compound  space group  method  result
Mg2HfRh3  P-3m1, no. 164  DFT (r2SCAN)  energy above hull 5 meV/atom; cohesive energy 5.15 eV/atom; states at Fermi level 0.28 per eV per atom; unenhanced Sommerfeld coefficient 3.96 mJ/(mol K²); density 9.55 g/cm³; formation energy with spin-orbit coupling -0.799 eV/atom
V5MnSi2  P-4m2, no. 115  DFT (r2SCAN)  energy above hull 0.0 meV/atom; cohesive energy 5.00 eV/atom; states at Fermi level 0.50 per eV per atom; unenhanced Sommerfeld coefficient 9.52 mJ/(mol K²); density 6.11 g/cm³